{"formula": "tetragonal Hf1 Ni1 Rh2", "sg": "P4/mmm", "xc": "HSE12", "volume of the conventional unit cell [Å³]": 56.57, "number of formula units Z": 1}
{"formula": "Ca2Sn3Al", "sg": "P1", "xc": "HSE06", "volume of the conventional unit cell [Å³]": 161.8, "number of atoms in the cell": 6}
{"formula": "hexagonal Al1 C2 Hf4 N1", "sg": "P6_3mc", "xc": "r2SCAN", "volume of the conventional unit cell [Å³]": 227.4, "number of atoms in the cell": 16}
{"formula": "monoclinic Bi4 O11 Te1 W2", "sg": "P2/c", "xc": "r2SCANh", "volume of the conventional unit cell [Å³]": 555.5, "number of atoms in the cell": 36}